Computed values

At the r2SCAN meta-GGA level, Ca2Ti2O5Se2 (space group C2/m) shows an elastic modulus c11 of 223 GPa, an elastic modulus c12 of 44.7 GPa, an elastic modulus c13 of 59.5 GPa, an elastic modulus c22 of 225 GPa, an elastic modulus c23 of 53.1 GPa and an elastic modulus c33 of 122 GPa.

According to r²SCAN+rVV10, C3H12N12O2 (space group P-1) has a hull distance of 370 meV atom⁻¹, an atomisation energy per atom of 3.97 eV/atom and a density of 1.66 g/cm3.

At the r²SCAN+rVV10 level, NiGaTe (space group R-3m) shows a dip position in the reflection spectrum of 540 nm and a reflectance at the dip of 41 %.

According to r²SCAN with HSE06 band edges, the Se self-interstitial in ordered Cd0.125Zn0.875Se (space group F-43m) (under the most favorable growth conditions for the defect) has a ΔEf(q = +2) with the Fermi energy at the VBM of 1.87 eV, a ΔEf(q = +1) with the Fermi energy at the VBM of 1.72 eV, a ΔEf(q = 0) with the Fermi energy at the VBM of 2.12 eV and a ΔEf(q = -2) with the Fermi energy at the VBM of 7.49 eV.

At the r²SCAN+rVV10 level, Tl2Ti(BO3)2 (space group R-3m) shows a NN B–O separation of 1.37 angstrom, a NN Ti–O separation of 1.95 angstrom and a NN Tl–O separation of 2.81 angstrom.

According to r2SCAN meta-GGA, NiIr2F9 (space group P321) has a SOC-corrected cohesive energy of 3.85 eV/atom.

At the HSE06+SOC level, valence-band holes in Pd3P2Se6S2 (space group P-3m1) shows a S (900 K, doping 1e+18 cm⁻³) of 775 μV K⁻¹, a S (900 K, doping 1e+19 cm⁻³) of 577 μV K⁻¹, a S (900 K, doping 1e+20 cm⁻³) of 378 μV K⁻¹ and a S (900 K, doping 1e+21 cm⁻³) of 179 μV K⁻¹.

At the r²SCAN+rVV10 level, C8H6O6Pb (space group P-1) shows a Pb root mean square displacement (1D RMSD) at 0 K of 0.038 angstrom, a H root mean square displacement (1D RMSD) at 0 K of 0.132 angstrom, a C root mean square displacement (1D RMSD) at 0 K of 0.058 angstrom and an O root mean square displacement (1D RMSD) at 0 K of 0.070 angstrom.

At the r2SCAN meta-GGA level, Ba2HfS4 (space group I4/mmm) shows a volume per atom of 27.5 Å3/atom.

At the r²SCAN+rVV10 level, C9H18N2O3S (space group P21) shows a hull distance of 142 meV atom⁻¹, an atomisation energy per atom of 4.33 eV/atom and a density of 1.49 g/cm3.

At the r2SCAN meta-GGA level, trirutile Al2TeO6 (at 300 kelvin) shows a phonon thermal conductivity of 33 W/(m K), a lattice contribution to thermal conductivity in the isotopically pure limit of 34 W/(m K), a κ_lat (grain size 100 nm) of 17 W/(m K), a lattice contribution to the thermal diffusivity of 12 mm²/s, a ρc_v of 2.82 MJ/(m³ K) and a heat-capacity-weighted anharmonic linewidth (% of frequency) of 0.61.

At the r²SCAN+rVV10 level, the (001) surface plane of Ag2HgI4 (silver mercury iodide) (space group I-4) (terminated by half a layer of Ag over 2 I) shows an outward relaxation of surface Ag atoms relative to the slab center of -2.62 angstrom.

At the r²SCAN with HSE06 band edges level, antisite B on the Al sublattice in Al4B6O15 (space group R3) (at (0, 0, 0), Wyckoff 3a) shows a donor level (1+/0) above Ev of 1.74 eV, a donor level (1+/0) below Ec of 6.02 eV, an acceptor level (0/1-) above Ev of 5.92 eV, an acceptor level (0/1-) below Ec of 1.84 eV, a double acceptor level (1-/2-) above Ev of 6.67 eV and a double acceptor level (1-/2-) below Ec of 1.10 eV.

At the r2SCAN meta-GGA level, Sc3Ni2Ru (space group P4/mmm) shows a lightness (L*) of 69, a colour parameter a* of 7, a b* coordinate in CIELAB colour space of -1 and a C*ab of 7.

According to r²SCAN+rVV10, Rb5SbO4Cl2 (space group Amm2) has a 4p-projected electron count per Rb site in the occupied bands of 6.0, an occupied Rb 4p band centre relative to the VBM of -9.10 eV, a 5s-projected electron count per Sb site in the occupied bands of 0.7, an occupied Sb 5s band centre relative to the VBM of -6.04 eV, a 5p-projected electron count per Sb site in the occupied bands of 1.2 and an occupied Sb 5p band centre relative to the VBM of -2.69 eV.

At the r2SCAN meta-GGA level, La3AgIn2Te8 (space group I-42d) shows a net magnetization of 0.00 μ_B/atom.

According to r²SCAN+rVV10, Zn2PaBr8 (space group C2/m) has a mean atoms-in-molecules (AIM) charge on Zn of 1.01 e, a mean atoms-in-molecules (AIM) charge on Pa of 2.30 e and a mean atoms-in-molecules (AIM) charge on Br of -0.54 e.

At the r2SCAN meta-GGA level, SrMg3Au3 (space group P63/m) shows a partial DOS of Sr 4d states at EF per eV and Sr atom of 0.36 and a partial DOS of Au 5d states at EF per eV and Au atom of 0.033.

At the r²SCAN+SOC level, n-type carriers in Ba3(BO3)P (space group P63/mmc) shows a maximum power factor divided by relaxation time at room temperature of 8.8 ×10¹⁰ W/(m K² s) and a maximum power factor divided by relaxation time at 600 K of 24 ×10¹⁰ W/(m K² s).

According to r2SCAN meta-GGA, SrCu(OH)4·H2O (space group P2/c) has an elastic modulus c44 of 10.3 GPa, an elastic modulus c55 of 18.9 GPa, an elastic modulus c66 of 24.1 GPa, an elastic modulus c15 of -2.9 GPa, an elastic modulus c25 of 1.5 GPa and an elastic modulus c35 of -2.3 GPa.

According to PET-OMat-S (machine-learned potential), ordered In0.75Ga0.25P0.75Sb0.25 (space group R3m) (uniaxial [1-100] strain of +3%) has a lowest zone-centre optic mode frequency (negative when imaginary) of 37.73 cm^-1.

At the r2SCAN meta-GGA level, Co2Ni2Pt3 (space group C2/m) shows an electric field gradient Vzz at Co of -1.68 ×10²¹ V/m², an unsigned quadrupole coupling constant (QCC) of Co of 17.1 MHz, a frequency of the uppermost Co NQR line of 3.47 MHz, an electric field gradient Vzz at Ni of 1.12 ×10²¹ V/m² and an EFG asymmetry (Ni) of 0.53.

At the r2SCAN meta-GGA level, Fe3Pt3Cu2 (space group Immm) shows an enthalpy of formation of -0.21 eV/atom.

According to DFT-LDA, a neutral vacancy on the Au sublattice (next to 1 Au, 4 Cu, 4 Sb and 1 Sn) in Au2Cu2SnSb (space group I4mm) (30-atom supercell, elemental reference states) (remark: doubtful: it includes the strain energy of another functional's geometry) has a formation energy of 1.08 eV.